DFT results

We ran DFT-HSE06 on Bi_Sb (8-fold site) in orthorhombic BaCaZnSb2 (space group Cmc2_1) (1 in 12) and found that its theoretical widest gap in the density of states around EF is 0.546 eV and its theoretical occupied-unoccupied gap is 0.546 eV.
When Cu_Cd in rhombohedral Cd3Zn4Se7 (space group R3) (1 in 6) is calculated with DFT-HSE06, the theoretical widest gap in the density of states around EF is 1.242 eV, the theoretical occupied-unoccupied gap is 0.415 eV, the total magnetization of the cell is 1 μB and the maximum atom-resolved spin moment is 0.440 μB.
When Cu_Fe in β-LiFePO4 (1 in 4) is calculated with HISS (remark: doubtful), the theoretical widest gap in the density of states around EF is 2.747 eV.
We ran DFT-HSE06 on Se_O (site 3 of 3) in orthorhombic Ta2O5 (space group Cmmm) (1 in 30) and found that its theoretical widest gap in the density of states around EF is 2.484 eV and its theoretical occupied-unoccupied gap is 2.484 eV. Measurements on undoped Ta2O5 (phase not stated) find a band gap of 4.0 eV (approximate).
We ran AM05 on delafossite LaCuO2 (space group R-3m) and found that its theoretical widest gap in the density of states around EF is 2.476 eV and its theoretical occupied-unoccupied gap is 2.476 eV.
When Ga_Al in tetragonal Al2AsSb (space group I-42d) (3.12% Ga) is calculated with DFT-HSE06, the theoretical widest gap in the density of states around EF is 1.840 eV and the theoretical occupied-unoccupied gap is 1.840 eV.
When Ca_Sc (site 1 of 3) in tetragonal ScAlN2 (space group P4mm) (1 in 12) is calculated with r2SCAN+D3(BJ)-ATM, the theoretical widest gap in the density of states around EF is 0.529 eV and the theoretical occupied-unoccupied gap is 0.000 eV.
We ran HSE06+D3(BJ) on neutral S_Se (site 2 of 5) in trigonal In4Ga2Se5S (space group P3m1) (36-atom cell) and found that its theoretical widest gap in the density of states around EF is 1.260 eV and its theoretical occupied-unoccupied gap is 1.260 eV.
We ran DFT-PBEsol on Li_Zn (site 1 of 5) in monoclinic MgZn5SSe5 (space group Cm) (1 in 15) and found that its theoretical widest gap in the density of states around EF is 1.556 eV and its theoretical occupied-unoccupied gap is 0.000 eV.
When Te substituting for Cd in rock-salt CdS (space group Fm-3m) (1 in 16) is calculated with DFT-HSE06, the theoretical widest gap in the density of states around EF is 1.057 eV and the theoretical occupied-unoccupied gap is 0.000 eV. As measured, undoped CdS (wurtzite, zincblende) has a band gap of 2.42 eV (300 K, direct).